{"formula": "CaLa2Ga2", "sg": "P4/mbm", "xc": "r2SCAN meta-GGA", "electronic density of states at the Fermi level N(EF) [per eV per atom]": 0.84}
{"formula": "AgInGaBi", "sg": "F-43m", "xc": "r2SCAN meta-GGA", "electronic density of states at the Fermi level N(EF) [per eV per atom]": 0.18}
{"formula": "tungsten aluminium boride MAB phase", "xc": "r2SCAN meta-GGA", "electronic density of states at the Fermi level N(EF) [per eV per atom]": 0.19}
{"formula": "CaLa5Sn3", "sg": "P63/mcm", "xc": "r2SCAN meta-GGA", "electronic density of states at the Fermi level N(EF) [per eV per atom]": 0.56}